C3H8O6P2Zn (P21/c) by r2SCAN+rVV10 shifted to the HSE06 gap -> long-wavelength index of refraction 1.60, electronic part of the relative permittivity (ε$_{el}$) 2.56, n(589 nm) 1.61, Δn (long-wavelength limit) 0.010, birefringence Δn at 589 nm 0.011, Abbe's number 73
BiRuO4 (P21/c) by r2SCAN shifted to the HSE06 gap -> long-wavelength index of refraction 3.46, electronic part of the relative permittivity (ε$_{el}$) 12.0, n(589 nm) 3.68, Δn (long-wavelength limit) 0.413, birefringence Δn at 589 nm 0.723, photon energy at which the direct absorption coefficient reaches 1 μm⁻¹ 1.45 eV
Rb$_{3}$AlO$_{3}$ (C2/m) by r2SCAN shifted to the HSE06 gap -> long-wavelength index of refraction 1.66, electronic part of the relative permittivity (ε$_{el}$) 2.75, n(589 nm) 1.68, Δn (long-wavelength limit) 0.010, birefringence Δn at 589 nm 0.011, Abbe's number 41
Ra$_{4}$PbF$_{10}$ (R$\bar{3}$m) by r2SCAN shifted to the HSE06 gap+SOC -> long-wavelength index of refraction 1.59, electronic part of the relative permittivity (ε$_{el}$) 2.54, n(589 nm) 1.61, Δn (long-wavelength limit) 0.002, birefringence Δn at 589 nm 0.003, Abbe's number 55
Sr$_{2}$ScUO$_{6}$ (P2$_{1}$/c) by r2SCAN+U shifted to the HSE06 gap -> long-wavelength index of refraction 1.98, electronic part of the relative permittivity (ε$_{el}$) 3.91, n(589 nm) 2.02, Δn (long-wavelength limit) 0.012, birefringence Δn at 589 nm 0.013, Abbe's number 37
columbite-type zinc metavanadate by r2SCAN shifted to the HSE06 gap -> long-wavelength index of refraction 2.55, electronic part of the relative permittivity (ε$_{el}$) 6.51, n(589 nm) 2.72, Δn (long-wavelength limit) 0.218, birefringence Δn at 589 nm 0.269, Abbe's number 12
LiTl$_{2}$AgTe$_{2}$ (Ibam) by r2SCAN+rVV10 shifted to the HSE06 gap -> long-wavelength index of refraction 3.29, electronic part of the relative permittivity (ε$_{el}$) 10.8, n(589 nm) 4.41, Δn (long-wavelength limit) 0.121, birefringence Δn at 589 nm 0.356, photon energy at which the direct absorption coefficient reaches 1 μm⁻¹ 1.80 eV
NaCoNp$_{2}$O$_{8}$ (Cmmm) by r2SCAN shifted to the HSE06 gap -> long-wavelength index of refraction 2.31, electronic part of the relative permittivity (ε$_{el}$) 5.35, n(589 nm) 2.47, Δn (long-wavelength limit) 0.027, birefringence Δn at 589 nm 0.102, photon energy at which the direct absorption coefficient reaches 1 μm⁻¹ 2.54 eV
NaLi$_{2}$CrCl$_{6}$ (C2/c) by r2SCAN+U shifted to the HSE06 gap -> long-wavelength index of refraction 1.73, electronic part of the relative permittivity (ε$_{el}$) 3.00, n(589 nm) 1.77, Δn (long-wavelength limit) 0.013, birefringence Δn at 589 nm 0.014, Abbe's number 27
Ag$_{2}$AlF$_{5}$ (Cmcm) by r2SCAN shifted to the HSE06 gap -> long-wavelength index of refraction 1.59, electronic part of the relative permittivity (ε$_{el}$) 2.54, n(589 nm) 1.61, Δn (long-wavelength limit) 0.028, birefringence Δn at 589 nm 0.030, Abbe's number 52
K$_{2}$Zn(SO$_{4}$)$_{2}$ (P2$_{1}$/c) by r2SCAN shifted to the HSE06 gap -> long-wavelength index of refraction 1.56, electronic part of the relative permittivity (ε$_{el}$) 2.42, n(589 nm) 1.57, Δn (long-wavelength limit) 0.012, birefringence Δn at 589 nm 0.012, Abbe's number 80
Rb$_{2}$KVF$_{6}$ (C2/m) by r2SCAN+U shifted to the HSE06 gap -> long-wavelength index of refraction 1.45, electronic part of the relative permittivity (ε$_{el}$) 2.10, n(589 nm) 1.46, Δn (long-wavelength limit) 0.004, birefringence Δn at 589 nm 0.004, Abbe's number 86
C16H13BrO2S (P-1) by r2SCAN+rVV10 shifted to the HSE06 gap -> long-wavelength index of refraction 1.91, electronic part of the relative permittivity (ε$_{el}$) 3.64, n(589 nm) 2.01, Δn (long-wavelength limit) 0.571, birefringence Δn at 589 nm 0.732, Abbe's number 11
Mg$_{2}$FeAsO$_{6}$ (R3) by r2SCAN+U shifted to the HSE06 gap -> long-wavelength index of refraction 1.97, electronic part of the relative permittivity (ε$_{el}$) 3.89, n(589 nm) 2.03, Δn (long-wavelength limit) 0.018, birefringence Δn at 589 nm 0.019, Abbe's number 22
Cs$_{2}$KPdF$_{6}$ (I4/mmm) by r2SCAN shifted to the HSE06 gap -> long-wavelength index of refraction 1.58, electronic part of the relative permittivity (ε$_{el}$) 2.49, n(589 nm) 1.60, Δn (long-wavelength limit) 0.016, birefringence Δn at 589 nm 0.010, Abbe's number 37
AgNpO$_{4}$ (P2$_{1}$/c) by r2SCAN shifted to the HSE06 gap -> long-wavelength index of refraction 2.46, electronic part of the relative permittivity (ε$_{el}$) 6.06, n(589 nm) 2.95, Δn (long-wavelength limit) 0.478, birefringence Δn at 589 nm 0.918, photon energy at which the direct absorption coefficient reaches 1 μm⁻¹ 2.08 eV
K$_{2}$WOCl$_{5}$ (I4mm) by r2SCAN+U+rVV10 shifted to the HSE06 gap -> long-wavelength index of refraction 1.88, electronic part of the relative permittivity (ε$_{el}$) 3.53, n(589 nm) 1.95, Δn (long-wavelength limit) 0.037, birefringence Δn at 589 nm 0.041, Abbe's number 15
FePaMoO$_{6}$ (P$\bar{3}$1c) by r2SCAN+U shifted to the HSE06 gap -> long-wavelength index of refraction 2.68, electronic part of the relative permittivity (ε$_{el}$) 7.20, n(589 nm) 2.55, Δn (long-wavelength limit) 0.235, birefringence Δn at 589 nm 0.125, photon energy at which the direct absorption coefficient reaches 1 μm⁻¹ 1.18 eV
CsBrF4 (Immm) by r2SCAN shifted to the HSE06 gap -> long-wavelength index of refraction 1.64, electronic part of the relative permittivity (ε$_{el}$) 2.71, n(589 nm) 1.67, Δn (long-wavelength limit) 0.319, birefringence Δn at 589 nm 0.345, Abbe's number 37
monoclinic Rb2EuP2O7 (#15) by r2SCAN shifted to the HSE06 gap -> long-wavelength index of refraction 1.59, electronic part of the relative permittivity (ε$_{el}$) 2.54, n(589 nm) 1.61, Δn (long-wavelength limit) 0.024, birefringence Δn at 589 nm 0.025, photon energy at which the direct absorption coefficient reaches 1 μm⁻¹ 4.05 eV
tetragonal RbK2Ni2F7 (#139) by r2SCAN+U shifted to the HSE06 gap -> long-wavelength index of refraction 1.50, electronic part of the relative permittivity (ε$_{el}$) 2.24, n(589 nm) 1.51, Δn (long-wavelength limit) 0.001, birefringence Δn at 589 nm 0.001, Abbe's number 74
Ba2MnO4 (Pnma) by r2SCAN+U shifted to the HSE06 gap -> long-wavelength index of refraction 2.00, electronic part of the relative permittivity (ε$_{el}$) 3.99, n(589 nm) 2.07, Δn (long-wavelength limit) 0.098, birefringence Δn at 589 nm 0.118, photon energy at which the direct absorption coefficient reaches 1 μm⁻¹ 2.41 eV
NH$_{4}$Li(NH$_{3}$)$_{4}$PNH$_{2}$S$_{3}$·NH$_{3}$ (P$\bar{1}$) by r2SCAN+rVV10 shifted to the HSE06 gap -> long-wavelength index of refraction 1.74, electronic part of the relative permittivity (ε$_{el}$) 3.02, n(589 nm) 1.77, Δn (long-wavelength limit) 0.083, birefringence Δn at 589 nm 0.095, Abbe's number 32
Fr$_{2}$Li$_{3}$GaO$_{4}$ (Ibam) by r2SCAN shifted to the HSE06 gap -> long-wavelength index of refraction 1.83, electronic part of the relative permittivity (ε$_{el}$) 3.34, n(589 nm) 1.86, Δn (long-wavelength limit) 0.010, birefringence Δn at 589 nm 0.016, Abbe's number 38